triclinic Be4O7Se in P1 | r²SCAN | maximum directional lattice thermal conductivity at 300 K from the Boltzmann transport equation with r2SCAN 9.33 W/(m·K)
tetragonal AgGaSiTe4 in I-4, temperature: 300 | r²SCAN+rVV10 | maximum directional lattice thermal conductivity at 300 K from the Boltzmann transport equation with r2SCAN 2.93 W/(m·K) | mean κ_lat at 300 K with no phonon–isotope scattering (r2SCAN phonon BTE) 2.54 W/(m·K) | Γ_4ph/Γ_total of heat-carrying phonons at 300 K (r2SCAN, BTE) 13.2 % | phonon mean free path at which the normalized cumulative κ_L reaches 0.5 (BTE with r2SCAN, T = 300 K) 68.2 nm | lattice thermal conductivity κ_a at 300 K from r2SCAN BTE calculations 2.30 W/(m·K) | lattice thermal conductivity along the b axis at 300 K (BTE, r2SCAN) 2.30 W/(m·K)
tetragonal AgCdCuGeSe4 in I-4 | r²SCAN | maximum directional lattice thermal conductivity at 300 K from the Boltzmann transport equation with r2SCAN 1.35 W/(m·K)
orthorhombic OsSi2 in Cmce, temperature: 300 | r²SCAN | maximum directional lattice thermal conductivity at 300 K from the Boltzmann transport equation with r2SCAN 21.33 W/(m·K) | mean κ_lat at 300 K with no phonon–isotope scattering (r2SCAN phonon BTE) 20.87 W/(m·K) | Γ_4ph/Γ_total of heat-carrying phonons at 300 K (r2SCAN, BTE) 1.0 % | phonon mean free path at which the normalized cumulative κ_L reaches 0.5 (BTE with r2SCAN, T = 300 K) 108.0 nm | lattice thermal conductivity κ_a at 300 K from r2SCAN BTE calculations 21.33 W/(m·K) | lattice thermal conductivity along the b axis at 300 K (BTE, r2SCAN) 20.91 W/(m·K)
stannite Cu2GeS4Zn, temperature: 300 | r²SCAN | maximum directional lattice thermal conductivity at 300 K from the Boltzmann transport equation with r2SCAN 9.80 W/(m·K) | mean κ_lat at 300 K with no phonon–isotope scattering (r2SCAN phonon BTE) 9.59 W/(m·K) | Γ_4ph/Γ_total of heat-carrying phonons at 300 K (r2SCAN, BTE) 14.7 % | phonon mean free path at which the normalized cumulative κ_L reaches 0.5 (BTE with r2SCAN, T = 300 K) 167.9 nm | lattice thermal conductivity κ_a at 300 K from r2SCAN BTE calculations 9.80 W/(m·K) | lattice thermal conductivity along the b axis at 300 K (BTE, r2SCAN) 9.80 W/(m·K)
trigonal AsBaCs4O12Sb3Sr3 in P3 | r²SCAN | maximum directional lattice thermal conductivity at 300 K from the Boltzmann transport equation with r2SCAN 1.41 W/(m·K)
rhombohedral SSeZn2 in R3m | r²SCAN | maximum directional lattice thermal conductivity at 300 K from the Boltzmann transport equation with r2SCAN 17.76 W/(m·K) | r2SCAN isotope effect P = (κ_pure − κ_nat)/κ_nat on the lattice thermal conductivity at 300 K 5.1 %
triclinic Al3Ga5O12 in P1, temperature: 300 | r²SCAN | maximum directional lattice thermal conductivity at 300 K from the Boltzmann transport equation with r2SCAN 20.28 W/(m·K) | mean κ_lat at 300 K with no phonon–isotope scattering (r2SCAN phonon BTE) 17.24 W/(m·K) | Γ_4ph/Γ_total of heat-carrying phonons at 300 K (r2SCAN, BTE) 2.8 % | phonon mean free path at which the normalized cumulative κ_L reaches 0.5 (BTE with r2SCAN, T = 300 K) 110.4 nm | lattice thermal conductivity κ_a at 300 K from r2SCAN BTE calculations 14.68 W/(m·K) | lattice thermal conductivity along the b axis at 300 K (BTE, r2SCAN) 20.28 W/(m·K)
tetragonal Al2O6Se in P4_2/mnm, temperature: 300 | r²SCAN | maximum directional lattice thermal conductivity at 300 K from the Boltzmann transport equation with r2SCAN 42.42 W/(m·K) | mean κ_lat at 300 K with no phonon–isotope scattering (r2SCAN phonon BTE) 38.95 W/(m·K) | Γ_4ph/Γ_total of heat-carrying phonons at 300 K (r2SCAN, BTE) 2.2 % | phonon mean free path at which the normalized cumulative κ_L reaches 0.5 (BTE with r2SCAN, T = 300 K) 74.7 nm | lattice thermal conductivity κ_a at 300 K from r2SCAN BTE calculations 35.52 W/(m·K) | lattice thermal conductivity along the b axis at 300 K (BTE, r2SCAN) 35.52 W/(m·K)
Cd6InSb4I3 in R3, temperature: 300 | r²SCAN+rVV10 | maximum directional lattice thermal conductivity at 300 K from the Boltzmann transport equation with r2SCAN 0.65 W/(m·K) | mean κ_lat at 300 K with no phonon–isotope scattering (r2SCAN phonon BTE) 0.64 W/(m·K) | Γ_4ph/Γ_total of heat-carrying phonons at 300 K (r2SCAN, BTE) 31.3 % | phonon mean free path at which the normalized cumulative κ_L reaches 0.5 (BTE with r2SCAN, T = 300 K) 42.2 nm | lattice thermal conductivity κ_a at 300 K from r2SCAN BTE calculations 0.65 W/(m·K) | lattice thermal conductivity along the b axis at 300 K (BTE, r2SCAN) 0.65 W/(m·K)
breyite (CaO3Si) | r²SCAN | maximum directional lattice thermal conductivity at 300 K from the Boltzmann transport equation with r2SCAN 3.69 W/(m·K)